Simulation summary

Task: estimate the r²SCAN+U result for triclinic GdTi(BO3)2 [P-1, No. 2] (remark: the magnetic order is undecided).
Answer: net magnetic moment 0.00 μB/formula unit